First-principles data

| formula | functional | result |
|---|---|---|
| RuAl(110)/Ca-terminated CaZrO3(010) (orthorhombic perovskite type) | r²SCAN+rVV10 | spacing 2.38 Å |
| monolayer antimonene on IrTe2 | r²SCAN+rVV10 | spacing 3.05 Å; work function of the contact 5.148 eV; change of vacuum level on adding the sheet -0.777 eV |
| Ir(111)/HfO2(100) (polar orthorhombic hafnia structure) | r²SCAN+rVV10 | spacing 1.94 Å |
| Ir(111)/KBr(110) (rock salt type) | r²SCAN+rVV10 | spacing 2.76 Å |
| TiAl(101)/ZrO2(001) (baddeleyite structure) | r²SCAN+rVV10 | spacing 1.36 Å |
| Ir(111)/Sn-terminated CaSnO3(010) (orthorhombic perovskite type) | r²SCAN+rVV10 | spacing 2.02 Å |
| Pd(001) on Sr-ended SrHfO3(101) (orthorhombic perovskite structure) | r²SCAN+rVV10 | spacing 2.34 Å |
| Tl(0001)/HfSiO4(101) (zircon type) | r²SCAN+rVV10 | spacing 2.63 Å |
| Ni(001)/SnO2(110) (rutile type) | r²SCAN+rVV10 | spacing 1.50 Å |
| Au(111)/Mo2C(101) (ζ-Fe2N type) | r²SCAN+rVV10 | spacing 1.95 Å |
| Pt3Sn(111)/WO3(001) (monoclinic tungsten trioxide type) | r²SCAN+rVV10 | spacing 2.06 Å |
| Cd(0001)/Li3PO4(110) (lithiophosphate type) | r²SCAN+rVV10 | spacing 2.80 Å |